Calculated properties

Calculations on BaGe₂P₂ in #105 with r2SCAN meta-GGA yield an isochoric specific heat capacity (298 K) of 0.332 J/(g K).
With r2SCAN+rVV10, we obtain for a tetragonal tungsten disilicide (001)/tetragonal AlInAs₂ (100) [zincblende (110)] junction (remark: this method failed a lab check: work of separation) a separation work of 1.55 J m-2.
Calculations on the complex formed by Se at a substitutional site and Ni in an interstitial position in c-silicon with HSE06 hybrid DFT (remark: shallow levels aren't counted) yield a q_max (most positive stable charge) of 2 e and a lowest charge at which the defect is stable of 0 e.
Calculations on Mg₂ZnSb₂ in #156 with r2SCAN shifted to the HSE06 gap yield a no(589 nm) of 4.60 and a RI at 589 nm (along c) of 5.02.
Calculations on SnSe2 on SiH with HSE06 with r2SCAN's spin-orbit shift (remark: unreliable, as it has next to no gap) yield a computed Eg(SiH) of 2.91 eV and a computed Eg(SnSe₂) of 1.45 eV.
Calculations on Y₂Rh₂Au in #127 with r2SCAN meta-GGA yield an interband part of Im ε(ω) at a photon energy of 3 eV of 13 and an interband part of Im ε(ω) at a photon energy of 5 eV of 6.5.
With r2SCAN+rVV10, we obtain for C₉H₁₀NO₉Tb in #2 an elastic stiffness C45 of -5.6 GPa, an elastic stiffness C46 of 0.2 GPa and an elastic stiffness C56 of -2.1 GPa.
With r2SCAN+U, we obtain for Mn₃MoO₆ in #148 a formation energy per atom of -2.00 eV per atom.
With r2SCAN+rVV10, we obtain for KLi₂BiCl₆ in #148 a normalized first moment of the occupied Cl 3p projected density of states about the VBM of -1.63 eV.
Calculations on Cr₃N₂ in #12 with r2SCAN meta-GGA yield a DOS at EF of 0.40 per eV per atom.
With DD-r2SCANH, we obtain for Bi substituting for Sb (site 2 of 2) in SbS2 in C2/m (1 in 12) a computed largest gap near EF of 1.681 eV and a computed electronic gap between occupied and empty levels of 1.681 eV.
Calculations on Rh2ZrGe in Cmcm with r2SCAN meta-GGA yield an interband part of Im ε(ω) at a photon energy of 3 eV of 16 and an interband part of Im ε(ω) at a photon energy of 5 eV of 12.
With HSE06 hybrid DFT, we obtain for the complex formed by a substitutional Lu impurity at the Hf site and a substitutional Y impurity at the Hf site in m-hafnium oxide a metastable acceptor level (0/1-) above Ev of 1.40 eV, a metastable acceptor level (0/1-) below Ec of 4.28 eV, a metastable double acceptor level (1-/2-) above Ev of 0.83 eV and a metastable double acceptor level (1-/2-) below Ec of 4.86 eV.
With r2SCAN meta-GGA, we obtain for YCuZnP2 in P3m1 a static dielectric constant ε0 of 25.0.
Calculations on La₅Sc₃ in #65 with r2SCAN meta-GGA yield an average La Bader charge of 0.00 e and an average Sc Bader charge of 0.00 e.
With r2SCAN meta-GGA, we obtain for V2Co3Ni3 in Pmmm a magnetic moment at the V site of -1.05 μB.
With r2SCAN+rVV10, we obtain for Rb₅TaS₄F₂ in #38 an electron effective mass along the c axis of 1.4 mₑ, a me* along b of 3.4 mₑ and an electron mass parallel to the a-axis of 3.5 mₑ.
Calculations on Sr₃Pt₂P₃ in #63 with r2SCAN meta-GGA yield a reflectivity for light of wavelength 450 nm of 35 %, a reflectivity for light of wavelength 550 nm of 36 %, a reflectivity for light of wavelength 633 nm of 33 % and a reflectivity for light of wavelength 650 nm of 33 %.
With r2SCAN meta-GGA, we obtain for SrPd₄O₈ in #166 an rms atomic displacement of strontium per Cartesian direction at 298 K of 0.102 angstrom, an rms atomic displacement of palladium per Cartesian direction at 298 K of 0.071 angstrom and an rms atomic displacement of oxygen per Cartesian direction at 298 K of 0.084 angstrom.
Calculations on NbVSe₄ in #10 with r2SCAN+rVV10 yield a magnetic moment of 0.00 μB per atom.
With HSE06 with r2SCAN's spin-orbit shift, we obtain for PtSeTe on HfNCl a computed Eg(HfNCl) of 3.37 eV and a computed Eg(PtSeTe) of 1.13 eV.
With r2SCAN meta-GGA, we obtain for BaAlSn₃ in #63 a shortest Al–Sn distance of 2.75 angstrom and a shortest Ba–Sn distance of 3.73 angstrom.
With GGA-PBEsol, we obtain for a (001) film of Ir6NiGa5 (about 13 Å thick ({110} on the underlying cubic axes), with Cd for the outermost Ga) an electronic DOS in a window of about ±0.2 eV centered on the Fermi energy of 0.679 states/eV per atom, a spin polarisation in the vicinity of the Fermi level of -7.38 % and a maximum site-projected spin moment of 0.442 μB.
Calculations on KGdGeSe₄ in #4 with r2SCAN+rVV10 yield a θCW of -0.62 K.